r2SCAN gives Zr2Ru (space group Fd-3m) a total magnetic moment of 0.00 μB/formula unit.
r2SCAN gives Eu2MoO4S2 (space group I-42m) a total magnetic moment of 0.00 μB/formula unit.
HSE06 predicts that Pu3Si2 (space group P4/mbm) (remark: another spin order may be lower) has a total magnetic moment of 17.66 μB/formula unit.
r2SCAN gives TiPtZn2 (space group Fm-3m) a total magnetic moment of 0.00 μB/formula unit.
r2SCAN gives KAl(SeO4)2 (space group P-3) a total magnetic moment of 0.00 μB/formula unit.
optB86b-vdW gives NaCu2Te2 (space group P-3m1) a total magnetic moment of 0.00 μB/formula unit.
WC predicts that Ni5Cu (space group P-6m2) (remark: other calculations of this phase find no net moment) has a total magnetic moment of 2.85 μB/formula unit.
PBEsol predicts that Na2FeH4 (space group I4/mmm) (remark: doubtful; another spin order may be lower) has a total magnetic moment of 1.02 μB/formula unit.
BLYP gives CeTe3 (space group Cmcm) (remark: it relaxed far from the starting structure) a total magnetic moment of 0.70 μB/formula unit.
r2SCAN gives Sr2RhPuO6 (space group P2_1/c) a total magnetic moment of 3.0 μB/formula unit.
r²SCAN+rVV10 predicts that Co2P2O7 (space group P2_1/c) (remark: not the ground state) has a total magnetic moment of 6.00 μB/formula unit.
r²SCAN+rVV10 predicts that Y5C2Te3 (space group P6_3/mmc) has a total magnetic moment of 0.00 μB/formula unit.
r²SCAN+rVV10 predicts that SiS (space group Cmc2_1) has a total magnetic moment of 0.00 μB/formula unit.
r2SCAN gives LaCo2B2 (space group I4/mmm) a total magnetic moment of 0.00 μB/formula unit.
r2SCAN predicts that Hf3Al2N (space group P4_132) has a total magnetic moment of 0.45 μB/formula unit.
r²SCAN+rVV10 predicts that Tl2AgCuTe2 (space group P2_1/m) has a total magnetic moment of 0.00 μB/formula unit.